We ran DFT (r2SCAN) on a neutral Mg-site vacancy (V_Mg) in hexagonal Rh₃MgB₂ in P6/mmm (Mg-rich conditions) and found that its E_form is 1.89 eV.

We ran r²SCAN+D3(BJ) on Nb3VO10 in Pm and found that its mh* (harmonic average over directions) is 2.120 m₀ and its maximum zone-centre phonon frequency ω_max of the modelled cell is 990.9 cm^-1.

We ran DFT (r2SCAN) on tetragonal RuMn₂Ti₃ in P4/mmm and found that its second-order elastic constant C11 is 238 GPa, its second-order elastic constant C12 is 28.6 GPa, its second-order elastic constant C13 is 38.3 GPa, its second-order elastic constant C33 is 226 GPa, its second-order elastic constant C44 is 69.3 GPa and its second-order elastic constant C66 is 76.4 GPa.

We ran DFT (r2SCAN) on TaFeRu2 in P4/mmm and found that its bare conduction-electron plasma energy Ep is 3.78 eV, its lowest unscreened intraband plasma energy over electric-field directions is 2.56 eV, its position of the lowest plasmon resonance is 14.97 eV, its solar absorptance of an opaque sample is 42 %, its visible transmittance T_vis at a film thickness of 10 nm is 11 % and its hyperbolic bandwidth is 0.00 eV.